Computed values

* NaO (space group P6<sub>3</sub>/mmc): PBEsol+D3(BJ) cell volume V (8 atoms) 94.64 Å³